Computed values

lutetium(III) fluoride [P-3m1] | PET-OMat-S (machine-learned potential) | volume of the unit cell (4 atoms) 55.29 Å³
Ti12Zn2TlSn [P-6m2] | DFT (PBEsol) | conventional cell volume (16 atoms) 266.5 Å³
defect chalcopyrite cadmium gallium sulfide [I-4] | AM05 | volume of the unit cell 317.3 Å³ | number of atoms in the cell 14
LaPdGa3 [I4mm] | SOGGA | unit cell volume (10 atoms) 193.0 Å³